[r2SCAN shifted to the HSE06 gap] monoclinic BaY(PO4)2 [C2/m]: refractive index in the long-wavelength limit = 1.84, high-frequency relative permittivity = 3.38, refractive index at 589 nm = 2.68, long-wavelength birefringence = 0.575, optical birefringence at 589 nm = 2.298, direct-transition absorption onset at α = 1 × 10⁴ cm⁻¹ = 2.11 eV
[PBEsol] tetragonal intermetallic CuAuIn4 [I422] (remark: doubtful): AuIn2–CuIn2 mixing energy (I4/mcm endmembers as reference) = -3.481 meV atom⁻¹
[r2SCAN+rVV10] rhombohedral PuSbCl6 [R-3]: net spin moment = 0.62 μB per atom
[r2SCAN shifted to the HSE06 gap with spin–orbit coupling] rhombohedral TlBaTeBr [R-3m]: n_⊥c (λ = 589 nm) = 2.92, refractive index along the c axis at 589 nm = 2.80
[r2SCAN+DMFT at 600 K with a fixed double counting] orthorhombic intermetallic Mn6Co5Ga [Pmmm], double counting: fixed, bands: r2scan, kelvin: 600: magnetic-ion character at the poorer band edge in DMFT, set to 0 if gapless or if a wide band determines the gap = 0.00 %, DMFT average long-lived local moment per Mn atom = 2.83 Bohr magnetons
[r2SCAN+rVV10] monoclinic Ra2N2I [C2/c]: EFG tensor eigenvalue V_zz for I = 8.97 ×10²¹ V/m², electric field gradient asymmetry η at the iodine nucleus = 0.44, abs(C_Q) for I = 149 MHz, highest pure quadrupole resonance frequency of iodine = 43.2 MHz
[r2SCAN+rVV10] orthorhombic SiP2 [Pnma], at 600 K: lattice thermal conductivity κ_L of an individual 100 nm crystallite along the a axis = 4.1 W/m-K, κ_L along b in a single 100 nm grain = 24 W/m-K, lattice thermal conductivity κ_L of an individual 100 nm crystallite along the c axis = 0.81 W/m-K
[r2SCAN] Y3Pd5Al [Imma]: DOS at the Fermi level = 0.54 per eV per atom